DFT results

When Hf0.9La0.1O1.67N0.19/GaN is calculated with r²SCAN with hybrid band edges (remark: a learned potential made the glass), the barrier height for holes going from GaN to Hf0.9La0.1O1.67N0.19 is 0.39 eV.
When Sc0.7Ca0.3O1.35/4H-SiC is calculated with r²SCAN with hybrid band edges (remark: a learned potential made the glass), the barrier height for holes going from 4H-SiC to Sc0.7Ca0.3O1.35 is 2.728 eV.
When ZrO2 with a crystalline ScZrC2 overlayer, with 4.5 O/nm² at the interface is calculated with r²SCAN with HSE06 band edges (remark: a learned potential made the glass; doubtful), the hole Schottky barrier is 4.354 eV.
When Y0.6Ge0.4O1.7/GaN is calculated with r²SCAN with hybrid band edges (remark: a learned potential made the glass), the barrier height for holes going from GaN to Y0.6Ge0.4O1.7 is 1.30 eV.